{"compound": "h-BN", "space_group": "P63/mmc", "system": "vacancy of B next to a vacancy of N", "method": "hybrid DFT (HSE06)", "remark": "the host may rearrange around v_B–v_N(-2); v_B(-3) may not be converged; v_B can rearrange into a lower defect", "association energy (EF at the CBM, positive if bound) [eV]": 3.61}
{"compound": "Ca2Pd5InAl2", "space_group": "P4/mbm", "method": "DFT (r2SCAN)", "ρ × λ (worst axis) [×10⁻¹⁶ Ω m²]": 19.7}
{"compound": "Tl2TeSe4", "space_group": "C2/m", "method": "r²SCAN+rVV10", "formation energy from the elements [eV/atom]": -0.2}
{"compound": "intermetallic Y₂CoSn₂", "space_group": "C2/m, no. 12", "method": "DFT (r2SCAN)", "shear modulus [GPa]": 45.6, "E [GPa]": 114, "negative ratio of transverse to axial strain": 0.25, "mass density [g cm⁻³]": 6.71, "incompressibility K [GPa]": 76.4, "Ranganathan–Ostoja-Starzewski anisotropy index": 0.30}